DFT results

## triclinic C$_{13}$H$_{12}$FNO$_{4}$ in P-1
r²SCAN+rVV10 results
N 2p orbital occupancy per atom: 3.3
N 2p-band center vs. VBM (occupied states): -6.29 eV
F 2p orbital occupancy per atom: 5.3
F 2p-band center vs. VBM (occupied states): -5.93 eV

## monoclinic TaMo$_{5}$ in C2/m
r2SCAN results
Ta 5d orbital occupancy per atom: 3.9
barycentre of the filled part of the Ta 5d band referenced to the Fermi energy: -2.60 eV
Mo 4d orbital occupancy per atom: 5.2
barycentre of the filled part of the Mo 4d band referenced to the Fermi energy: -2.75 eV

## tetragonal Mg$_{2}$RhPd$_{2}$Zn$_{5}$ in P4/mbm
r2SCAN results
Rh 4d orbital occupancy per atom: 8.8
barycentre of the filled part of the Rh 4d band referenced to the Fermi energy: -2.08 eV
Pd 4d orbital occupancy per atom: 9.6
barycentre of the filled part of the Pd 4d band referenced to the Fermi energy: -3.64 eV
Zn 3d orbital occupancy per atom: 10
barycentre of the filled part of the Zn 3d band referenced to the Fermi energy: -7.52 eV

## tetragonal SrRhBi$_{2}$ in P4/nmm
r²SCAN+rVV10 results
Rh 4d orbital occupancy per atom: 8.5
barycentre of the filled part of the Rh 4d band referenced to the Fermi energy: -2.52 eV
Bi 6s orbital occupancy per atom: 1.8
barycentre of the filled part of the Bi 6s band referenced to the Fermi energy: -11.05 eV
Bi 6p orbital occupancy per atom: 3.6
barycentre of the filled part of the Bi 6p band referenced to the Fermi energy: -2.69 eV

## GdBiO4 in P21/c
r2SCAN results
Gd 5d orbital occupancy per atom: 1.1
Gd 5d-band center vs. VBM (occupied states): -2.15 eV
Gd 4f orbital occupancy per atom: 7.1
Gd 4f-band center vs. VBM (occupied states): -1.91 eV
Bi 6s orbital occupancy per atom: 1.0
Bi 6s-band center vs. VBM (occupied states): -8.56 eV

## monoclinic C3H4EuN4O3 in P21/c
r²SCAN+rVV10 results
O 2p orbital occupancy per atom: 4.5
O 2p-band center vs. VBM (occupied states): -7.96 eV
N 2p orbital occupancy per atom: 3.2
N 2p-band center vs. VBM (occupied states): -6.74 eV
H 1s orbital occupancy per atom: 0.2
H 1s-band center vs. VBM (occupied states): -10.16 eV

## tetragonal Pu$_{2}$TcIn in P4/mmm
r2SCAN results
Pu 6d orbital occupancy per atom: 2.4
barycentre of the filled part of the Pu 6d band referenced to the Fermi energy: -2.19 eV
Pu 5f orbital occupancy per atom: 5.4
barycentre of the filled part of the Pu 5f band referenced to the Fermi energy: -0.99 eV
Tc 4d orbital occupancy per atom: 5.9
barycentre of the filled part of the Tc 4d band referenced to the Fermi energy: -2.16 eV

## rhombohedral Cs$_{4}$Tl$_{2}$O in R-3m
r2SCAN results
O 2p orbital occupancy per atom: 5.4
barycentre of the filled part of the O 2p band referenced to the Fermi energy: -1.99 eV

## triclinic Cr$_{4}$OF$_{11}$ in P1
r²SCAN+U results
Cr 3d orbital occupancy per atom: 3.8
Cr 3d-band center vs. VBM (occupied states): -2.86 eV
O 2p orbital occupancy per atom: 4.6
O 2p-band center vs. VBM (occupied states): -3.30 eV
F 2p orbital occupancy per atom: 5.6
F 2p-band center vs. VBM (occupied states): -4.37 eV

## orthorhombic La$_{11}$Mg$_{9}$Co$_{4}$ in Cmmm
r2SCAN results
La 5d orbital occupancy per atom: 2.7
barycentre of the filled part of the La 5d band referenced to the Fermi energy: -1.37 eV
La 4f orbital occupancy per atom: 0.1
barycentre of the filled part of the La 4f band referenced to the Fermi energy: -0.96 eV
Co 3d orbital occupancy per atom: 7.8
barycentre of the filled part of the Co 3d band referenced to the Fermi energy: -2.03 eV

## hexagonal YPd$_{2}$Cu$_{3}$ in P6/mmm
r2SCAN results
Y 4d orbital occupancy per atom: 1.9
barycentre of the filled part of the Y 4d band referenced to the Fermi energy: -3.05 eV
Pd 4d orbital occupancy per atom: 9.4
barycentre of the filled part of the Pd 4d band referenced to the Fermi energy: -3.36 eV
Cu 3d orbital occupancy per atom: 9.7
barycentre of the filled part of the Cu 3d band referenced to the Fermi energy: -2.93 eV

## monoclinic ordered Sr$_{0.5}$Ca$_{0.5}$SbAs in Pm
r²SCAN+rVV10 results
Sb 5s orbital occupancy per atom: 1.8
barycentre of the filled part of the Sb 5s band referenced to the Fermi energy: -9.09 eV
Sb 5p orbital occupancy per atom: 3.7
barycentre of the filled part of the Sb 5p band referenced to the Fermi energy: -2.58 eV
As 4s orbital occupancy per atom: 1.8
barycentre of the filled part of the As 4s band referenced to the Fermi energy: -10.87 eV

## hexagonal TiRhSn in P-62m
r2SCAN results
Ti 3d orbital occupancy per atom: 2.8
barycentre of the filled part of the Ti 3d band referenced to the Fermi energy: -2.23 eV
Rh 4d orbital occupancy per atom: 8.4
barycentre of the filled part of the Rh 4d band referenced to the Fermi energy: -3.21 eV
Sn 5s orbital occupancy per atom: 1.3
barycentre of the filled part of the Sn 5s band referenced to the Fermi energy: -8.76 eV

## orthorhombic Gd$_{3}$GaO$_{6}$ in Cmc2$_{1}$
r2SCAN results
Gd 5d orbital occupancy per atom: 1.2
Gd 5d-band center vs. VBM (occupied states): -2.30 eV
Gd 4f orbital occupancy per atom: 7.1
Gd 4f-band center vs. VBM (occupied states): -2.08 eV
Ga 4s orbital occupancy per atom: 0.5
Ga 4s-band center vs. VBM (occupied states): -5.18 eV

## monoclinic NaOH in P2$_{1}$/m
r²SCAN+rVV10 results
O 2p orbital occupancy per atom: 5.2
O 2p-band center vs. VBM (occupied states): -1.66 eV
H 1s orbital occupancy per atom: 0.3
H 1s-band center vs. VBM (occupied states): -4.66 eV

## triclinic UTe4Br5 in P-1, no. 2
r²SCAN+rVV10 results
U 6d orbital occupancy per atom: 2.2
U 5f orbital occupancy per atom: 2.8
U 5f-band center vs. VBM (occupied states): -0.73 eV
Te 5s orbital occupancy per atom: 1.9
Te 5s-band center vs. VBM (occupied states): -10.92 eV
Te 5p orbital occupancy per atom: 3.9

## tetragonal ordered SrSe$_{0.5}$S$_{0.5}$ in P4/mmm
r²SCAN+rVV10 results
Se 4p orbital occupancy per atom: 5.5
Se 4p-band center vs. VBM (occupied states): -1.19 eV
S 3p orbital occupancy per atom: 5.5
S 3p-band center vs. VBM (occupied states): -1.10 eV

## tetragonal LaNiPtGa$_{2}$ in P4/nmm
r2SCAN results
La 5d orbital occupancy per atom: 2.1
barycentre of the filled part of the La 5d band referenced to the Fermi energy: -2.80 eV
La 4f orbital occupancy per atom: 0.2
barycentre of the filled part of the La 4f band referenced to the Fermi energy: -1.92 eV
Ni 3d orbital occupancy per atom: 8.9
barycentre of the filled part of the Ni 3d band referenced to the Fermi energy: -1.84 eV

## orthorhombic Sc$_{2}$Pt$_{3}$Si$_{2}$ in Pbam
r2SCAN results
Sc 3d orbital occupancy per atom: 1.9
barycentre of the filled part of the Sc 3d band referenced to the Fermi energy: -2.68 eV
Pt 5d orbital occupancy per atom: 8.9
barycentre of the filled part of the Pt 5d band referenced to the Fermi energy: -4.28 eV
Si 3p orbital occupancy per atom: 3.0
barycentre of the filled part of the Si 3p band referenced to the Fermi energy: -4.46 eV

## tetragonal Ni$_{12}$GaSi$_{3}$ in P4/mmm
r2SCAN results
Ni 3d orbital occupancy per atom: 8.9
barycentre of the filled part of the Ni 3d band referenced to the Fermi energy: -2.14 eV
Ga 4s orbital occupancy per atom: 1.3
barycentre of the filled part of the Ga 4s band referenced to the Fermi energy: -7.38 eV
Ga 4p orbital occupancy per atom: 2.5
barycentre of the filled part of the Ga 4p band referenced to the Fermi energy: -4.41 eV

## orthorhombic TlSr$_{2}$Cu$_{2}$AmO$_{7}$ in Pmm2
r²SCAN+U results
Tl 6s orbital occupancy per atom: 0.9
Tl 6s-band center vs. VBM (occupied states): -6.51 eV
Tl 6p orbital occupancy per atom: 0.8
Tl 6p-band center vs. VBM (occupied states): -3.73 eV
Cu 3d orbital occupancy per atom: 9.2
Cu 3d-band center vs. VBM (occupied states): -4.73 eV

## orthorhombic CaCu$_{2}$GaGe in Imm2
r2SCAN results
Cu 3d orbital occupancy per atom: 9.8
barycentre of the filled part of the Cu 3d band referenced to the Fermi energy: -3.12 eV
Ga 4s orbital occupancy per atom: 1.3
barycentre of the filled part of the Ga 4s band referenced to the Fermi energy: -6.48 eV
Ga 4p orbital occupancy per atom: 2.6
barycentre of the filled part of the Ga 4p band referenced to the Fermi energy: -3.25 eV

## CaRuIrC2 in I-4m2
r2SCAN results
Ru 4d orbital occupancy per atom: 6.9
barycentre of the filled part of the Ru 4d band referenced to the Fermi energy: -3.37 eV
Ir 5d orbital occupancy per atom: 7.4
barycentre of the filled part of the Ir 5d band referenced to the Fermi energy: -4.16 eV
C 2p orbital occupancy per atom: 3.3
barycentre of the filled part of the C 2p band referenced to the Fermi energy: -5.02 eV

## monoclinic C$_{19}$H$_{16}$ClNO$_{3}$ in P2$_{1}$
r²SCAN+rVV10 results
C 2p orbital occupancy per atom: 2.8
C 2p-band center vs. VBM (occupied states): -4.54 eV
H 1s orbital occupancy per atom: 0.7
H 1s-band center vs. VBM (occupied states): -5.20 eV
O 2p orbital occupancy per atom: 4.4
O 2p-band center vs. VBM (occupied states): -3.35 eV